Simulation summary

r²SCAN+U predicts that CuNiPt2O6 (space group Cmmm) (remark: elastically unstable) has a single-crystal elastic constant C44 of -21.2 GPa, a single-crystal elastic constant C55 of 58.7 GPa and a single-crystal elastic constant C66 of 119 GPa.